Computed values

r2SCAN+rVV10 gives rock-salt thallium(I) bromide (Fm$\bar{3}$m, cubic) a shear modulus of 6.6 GPa, a Young's modulus of 18.0 GPa, a Poisson ratio of 0.36, a density of 6.56 g/cm³, a hydrostatic bulk modulus of 22.1 GPa and a universal anisotropy index of 13. As measured, TlBr (Pm-3m) has a shear modulus of 8.9 GPa, a Young's modulus of 24 GPa, a Poisson's ratio of 0.33, a density of 7.56 g/cm³ (300 K) and a bulk modulus of 22.46 GPa.
r2SCAN+rVV10 gives orthorhombic Nb(S$_2$)(P$_2$S$_6$) (Cmce, orthorhombic) a field gradient Vzz (Nb) of 4.26 ×10²¹ V/m², a field gradient's asymmetry (Nb) of 0.62, a quadrupole coupling size (Nb) of 33.0 MHz, a highest NQR line (Nb) of 5.32 MHz, a field gradient Vzz (P) of -3.04 ×10²¹ V/m² and a field gradient's asymmetry (P) of 0.58.
r2SCAN predicts that orthorhombic Sc$_2$Hf$_2$Zr (Cmcm, orthorhombic) has an electrons per atom (filled shells, Sc 3d) of 1.8, a band centre from the Fermi level (filled shells, Sc 3d) of -0.94 eV, an electrons per atom (filled shells, Hf 5d) of 3.0, a band centre from the Fermi level (filled shells, Hf 5d) of -1.45 eV, an electrons per atom (filled shells, Zr 4d) of 3.2 and a band centre from the Fermi level (filled shells, Zr 4d) of -1.32 eV.
r2SCAN+U gives perovskite lutetium chromite a shear modulus of 108 GPa, a Young's modulus of 278 GPa, a Poisson ratio of 0.28, a density of 8.58 g/cm³, a hydrostatic bulk modulus of 212 GPa and a universal anisotropy index of 0.12.
r2SCAN+rVV10 gives trigonal AgTa$_2$S$_4$ (P3m1, trigonal) a volume of 18.6 Å³/atom.
PBEsol gives AlPS4 (I-4) a mean electron effective mass of 0.72 m_e.
r2SCAN+rVV10 gives rhombohedral Tl$_3$AsS$_3$ (R3m, rhombohedral) a highest phonon frequency of 364 cm-1, a highest longitudinal phonon frequency at gamma of 360 cm-1, a mean phonon frequency of 125 cm-1, a Debye temperature of the mean phonon frequency of 240 K, a widest phonon gap of 91 cm-1 and a zero point energy of 23.2 meV/atom.
r2SCAN gives orthorhombic Ni$_5$In$_3$ (Cmmm, orthorhombic) a volume of 13.9 Å³/atom.
PBEsol+DMFT gives trigonal MoBr$_6$ (P$\bar{3}$1m, trigonal) (external pressure of 3 GPa) a largest lasting moment of a d shell in the paramagnet of 0.107 μB and a largest instantaneous moment of a d shell of 1.778 μB.
r2SCAN predicts that monoclinic Li$_4$Ba$_2$Cd$_4$Si$_3$Ge (Cm, monoclinic) has a theoretical band gap of 0.00 eV.
r2SCAN predicts that La2NiB10 (Pbam) has a states at the Fermi level of 0.17 per eV per atom.
r2SCAN predicts that cubic CuCr$_4$RhSe$_8$ (F$\bar{4}$3m, cubic) has an electrons per atom (filled shells, Cu 3d) of 9.7, a band centre from the Fermi level (filled shells, Cu 3d) of -2.27 eV, an electrons per atom (filled shells, Cr 3d) of 4.8, a band centre from the Fermi level (filled shells, Cr 3d) of -2.35 eV, an electrons per atom (filled shells, Rh 4d) of 8.1 and a band centre from the Fermi level (filled shells, Rh 4d) of -2.39 eV.
r2SCAN predicts that orthorhombic Gd$_2$YIrAu$_2$In$_3$ (Amm2, orthorhombic) has an electrons per atom (filled shells, In 5p) of 2.3 and a band centre from the Fermi level (filled shells, In 5p) of -2.63 eV.
r2SCAN gives orthorhombic Y$_2$BiIrO$_8$ (Cmmm, orthorhombic) a shear modulus of 67.7 GPa, a Young's modulus of 178 GPa, a Poisson ratio of 0.31, a density of 7.15 g/cm³, a hydrostatic bulk modulus of 155 GPa and a universal anisotropy index of 3.0.
r2SCAN gives tetragonal SrNb$_4$O$_6$ (P4/mmm, tetragonal) a theoretical band gap of 0.00 eV.
r2SCAN gives hexagonal Y$_2$InGa$_3$O$_9$ (P6$_3$cm, hexagonal) a formation energy of -2.63 eV/atom.
r2SCAN+U gives monoclinic ferric arsenate (P2$_1$/c, monoclinic) a field gradient Vzz (Fe) of 2.66 ×10²¹ V/m², a field gradient's asymmetry (Fe) of 0.73, a field gradient Vzz (As) of 4.89 ×10²¹ V/m², a field gradient's asymmetry (As) of 0.54, a quadrupole coupling size (As) of 36.8 MHz and a highest NQR line (As) of 19.2 MHz.
HSE06 gives cubic Zn$_2$Ge$_3$O$_8$ (P4$_3$32, cubic) (temperature: 300) a lattice thermal conductivity along c at 300 K by the Boltzmann equation in HSE06 of 11.87 W/(m K).
r2SCAN gives orthorhombic VRh$_2$ (Pnma, orthorhombic) a resistivity times mean free path along worst axis of 19.0 ×10⁻¹⁶ Ω m².
r2SCAN+U+rVV10 gives the (101) surface of Rb2MnCl4 (I4/mmm) (ending in half a plane of Cl over Rb) an empty surface states below conduction bottom of 0.18 eV and a tensile surface stress averaged over directions of 0.0 N/m.
r2SCAN predicts that BiMgO3 (R-3) has a shear modulus of 70.5 GPa, a Young's modulus of 180 GPa, a Poisson ratio of 0.27, a density of 6.94 g/cm³, a hydrostatic bulk modulus of 132 GPa and a universal anisotropy index of 0.03.
r2SCAN with spin–orbit coupling gives holes in the valence band of orthorhombic Ag$_3$TaTe$_2$Se$_2$ (Cmm2, orthorhombic) a highest power factor over relaxation time (300 K) of 7.0 ×10¹⁰ W/(m K² s), a highest power factor over relaxation time (600 K) of 21 ×10¹⁰ W/(m K² s) and a highest power factor over relaxation time (900 K) of 34 ×10¹⁰ W/(m K² s).
r2SCAN+rVV10 shifted to the HSE06 gap predicts that C7H7ClCuNO (P21/c) has a refractive index at long wavelengths of 1.81, an electronic permittivity of 3.27, a refractive index at 589 nm of 1.88, a birefringence at long wavelengths of 0.248, a birefringence at 589 nm of 0.288 and an onset of direct absorption at 1 per μm of 2.59 eV.
LDA predicts that CdZn3SeTe3 (R3m) (at 2 GPa) has a volume of 26.3 Å³/atom.